When Ag2FeMn2O12P3 (C2, no. 5) is calculated with r2SCAN+U, the valence band edge splitting ΔEv between spin channels is 0.31 eV and the width of the fully spin-polarized energy window above the CBM is 1.40 eV. We ran r2SCAN+U on Mg30NiO32Sr (P4/mmm, no. 123) and found that its valence band edge splitting ΔEv between spin channels is 0.49 eV and its width of the fully spin-polarized energy window above the CBM is 0.65 eV. We ran DFT-r2SCAN on Ba3F10Nb (Cmcm, no. 63) and found that its valence band edge splitting ΔEv between spin channels is 4.52 eV and its width of the fully spin-polarized energy window above the CBM is 0.30 eV. When Cr2O6VZn (P1, no. 1) is calculated with r2SCAN+U, the valence band edge splitting ΔEv between spin channels is 1.60 eV and the width of the fully spin-polarized energy window above the CBM is 0.72 eV. We ran DFT-r2SCAN on CuF8Na5 (Cmmm, no. 65) and found that its valence band edge splitting ΔEv between spin channels is 0.25 eV and its width of the fully spin-polarized energy window above the CBM is 4.81 eV. When CdO14P4V2 (P-1, no. 2) is calculated with r2SCAN+U, the valence band edge splitting ΔEv between spin channels is 1.98 eV and the width of the fully spin-polarized energy window above the CBM is 1.06 eV. When Fe3O6Rb5 (I-42d, no. 122) is calculated with r2SCAN+U, the valence band edge splitting ΔEv between spin channels is 0.03 eV and the width of the fully spin-polarized energy window above the CBM is 0.45 eV. We ran r2SCAN+U on Cu2F8GdTl (I422, no. 97) and found that its valence band edge splitting ΔEv between spin channels is 0.03 eV and its width of the fully spin-polarized energy window above the CBM is 2.58 eV. We ran r2SCAN+U on O12SbTl2U3 (C2/m, no. 12) and found that its valence band edge splitting ΔEv between spin channels is 0.89 eV and its width of the fully spin-polarized energy window above the CBM is 0.01 eV.